Q: What does r2SCAN meta-GGA give for the Zr_Al–Si_Al pair in 2H-AlN?
A: The relative energy of the most stable configuration found at 4.37 Å separation (q = +2, closest pair set to zero) is -0.12 eV.

Q: What does r2SCAN meta-GGA give for the Ti_Si–P_Si pair in β-Si3N4 (P63/m)?
A: The relative energy of the most stable configuration found at 3.89 Å separation (q = +1, closest pair set to zero) is 0.25 eV.